Computed values

Calculations on wurtzite beryllium telluride [No. 186] with WC yield a cell volume V (Z = 2) of 88.71 Å³.